With r2SCAN+U, we obtain for K$_2$FeF$_6$ in C2/m, no. 12 a magnetic moment per formula unit of 4.00 μB.

Calculations on Rh$_2$Te$_3$ in P6$_3$22, no. 182 with r²SCAN yield a net moment of 0.00 μB/formula unit.

With r²SCAN, we obtain for BaCrMoTe$_4$ in Pnma, no. 62 a total magnetic moment per formula unit of 0.00 μB.

Calculations on CoRuNi$_2$ in C2/m, no. 12 with GGA-PBEsol (remark: another spin order may be lower) yield a magnetic moment of 2.36 μB/formula unit.

Calculations on SrCo2P2 in I4/mmm with r²SCAN yield a magnetic moment of 0.93 μB/formula unit.

Calculations on ScTi$_3$O$_6$ in P2$_1$/m, no. 11 with r2SCAN+U yield a total spin moment of 0.00 μB per formula unit.

Calculations on MgO in Fm$\bar{3}$m, no. 225 with r²SCAN yield a net moment per formula unit of 0.00 μB.

With r2SCAN+rVV10, we obtain for SnCl$_2$F$_2$ in I4/mmm, no. 139 a magnetic moment per formula unit of 0.00 μB.

With r2SCAN+rVV10, we obtain for NaRhO$_2$ in P6$_3$/mmc, no. 194 a total spin moment of 0.00 μB/formula unit.

With GGA-PBEsol, we obtain for V$_4$W$_5$S in Cmcm, no. 63 a M$_{tot}$ per f.u. of 0.00 μB.

Calculations on YRhZnSi in Pna2$_1$, no. 33 with r²SCAN yield a magnetic moment of 0.00 μB/formula unit.

Calculations on La$_5$Co$_2$Sn in I4/mcm, no. 140 with r²SCAN yield a total magnetic moment per formula unit of 0.00 μB.

With GGA-PBEsol, we obtain for Mn2PtNi9 in P4/mmm (remark: another spin order may be lower) a total magnetic moment per formula unit of 11.84 μB.

Calculations on D023 MnPd$_3$ with r²SCAN (remark: other calculations of this phase find no net moment) yield a total magnetic moment of 5.03 μB/formula unit.

Calculations on Cu$_5$Fe in Cmmm, no. 65 with HSE (remark: another spin order may be lower) yield a magnetic moment of 3.47 μB/formula unit.

Calculations on CrF$_3$ in R$\bar{3}$c, no. 167 with r²SCAN (remark: other calculations of this phase find no net moment) yield a magnetic moment per formula unit of 3.0 μB.